Simulation summary

| compound | space group | method | result |
|---|---|---|---|
| BaAl₄ | I4/mmm, tetragonal | PET-OMat-S (machine-learned potential) | unit cell volume (10 atoms) 237.6 Å³ |
| CsYCdTe₃ | R3m, rhombohedral | r2SCAN | unit cell volume (hexagonal axes, Z = 3) 692.3 Å³; volume per atom 38.46 Å³ |